Calculated properties

At the r2SCAN level, Na$_{3}$SH (Pm$\bar{3}$m) shows a unit-cell volume (5 atoms) of 83.56 Å³ and a volume per atom of 16.71 Å³.
At the SOGGA11 level, HfZr$_{3}$N$_{4}$ (Pmmm) shows a conventional cell volume of 94.04 Å³ and a number of atoms in the cell of 8.
At the PBE level, SiGe (R$\bar{3}$m) shows a cell volume V (hexagonal axes) of 263.6 Å³ and a number of formula units Z of 6.
According to PET-OMat-S (machine-learned potential), CrPt$_{4}$RhP (P4/mmm) has a unit cell volume (7 atoms) of 105.3 Å³.
According to PBEsol, Hg$_{4}$SeSPo$_{2}$ (I$\bar{4}$) has a volume of the conventional unit cell of 511.7 Å³ and a number of formula units Z of 2.
According to r2SCAN, Sr$_{24}$MgIr$_{7}$O$_{48}$ (P$\bar{1}$) has a unit cell volume of 1132 Å³, a number of atoms in the cell of 80 and a volume per atom of 14.15 Å³.
According to r2SCAN, Sc$_{6}$TiNb$_{5}$O$_{24}$ (P$\bar{1}$) has a unit cell volume (72 atoms) of 837.4 Å³.
According to HSE06+D3, Pb$_{18}$TiSiO$_{22}$ (I4) has a unit cell volume of 1477 Å³ and a number of formula units Z of 2.